[DFT-r2SCAN] MnLu4 (#164): mean atomic volume = 26.5 Å^3/atom
[PET-OMat-S (machine-learned potential)] 2H-zinc monosulfide, (0001) biaxial strain, ε = -0.8%: strain energy = 1.234 meV atom⁻¹, average in-plane normal stress (+ tensile, − compressive) = -1.217 GPa
[r2SCAN+rVV10] tetragonal potassium antimony hexafluoride (#132): theoretical density = 3.56 g/cm³, energy above the lowest-energy combination of other phases = 16 meV atom⁻¹, energy of cohesion = 3.93 eV atom⁻¹ [measured: KSbF6 (cubic, Ia-3): density = 3.457 g/cm³]
[DFT-r2SCAN] Ba3GeWO8 (R3m): magnetic moment per atom = 0.00 Bohr magnetons per atom
[MACE-MPA-0 (machine-learned potential)] ordered W0.5Mo0.5S2 (#187), neutral Cu interstitial (Cu_{i}), 24-atom supercell, referenced to the pure elements (remark: doubtful: it includes the strain energy of another functional's geometry): formation enthalpy = 0.92 eV
[DFT-PBEsol] calcium magnesium disilicate (#148): CBM effective mass = 0.53 m_e
[DFT-r2SCAN] ordered Ta0.375Nb0.625N (#156), (0001) biaxial strain, ε = -2.4%: electronic DOS in a window of about ±0.4 eV centered on the Fermi energy = 0.067 states/eV per atom, strain energy = 33.17 meV atom⁻¹, average in-plane normal stress (+ tensile, − compressive) = -20.93 GPa
[DFT-r2SCAN] Ge2SiC (P-4m2): mean atomic volume = 16.4 Å^3/atom
[PET-OMAD-S (machine-learned potential)] YAl2 (Fd-3m), +1% biaxial strain in the (001) plane: mean atomic volume = 20.1 Å^3/atom
[DFT-HSE06] Zr2BeO2N2 (#18): theoretical smallest valence-to-conduction band separation at the same k-point = 3.96 eV
[PET-OMat-S (machine-learned potential)] CaSnN2 (R-3m) (remark: doubtful: the cell is unstable against strain in DFT): elastic stiffness coefficient c11 = 74.58 GPa, elastic stiffness coefficient c12 = 40.66 GPa, elastic stiffness coefficient c13 = 39.90 GPa, elastic stiffness coefficient c33 = 195.8 GPa, elastic stiffness coefficient c44 = -26.03 GPa
[r2SCAN+D4] ScOAt (#59): formation energy = -2.67 eV atom⁻¹